Simulation summary

crystal  space group  method  result
Ba2HfBiO6  R-3  rMS-RPBEl  unit-cell volume (hexagonal axes) 478.8 Å³; number of atoms in the cell 30
GaAlPAs  P3m1  DFT-PBEsol  unit-cell volume 86.04 Å³; number of formula units Z 1
CaLaC<sub>4</sub>  I4<sub>1</sub>/amd  DFT-r2SCAN  unit-cell volume (Z = 4) 395.0 Å³; volume per atom 16.46 Å³
Ba<sub>4</sub>Sr<sub>4</sub>Si<sub>3</sub>Ge  P-43m  DFT-r2SCAN  unit-cell volume 482.6 Å³; number of formula units Z 1